Simulation summary

## cubic Hf3N4 (space group I-43d)
r2SCAN meta-GGA results
cell volume V (Z = 4): 298.5 Å³